crystal, symmetry, functional, result
KAu2O4, I41/a, DFT-r2SCAN, per-axis rms displacement of K atoms from equilibrium at 0 K 0.060 Å; per-axis rms displacement of Au atoms from equilibrium at 0 K 0.030 Å; per-axis rms displacement of O atoms from equilibrium at 0 K 0.058 Å
WC-type ZrS, -, DFT-r2SCAN, mean Bader charge on zirconium atoms 1.41 e; mean Bader charge on sulfur atoms -1.41 e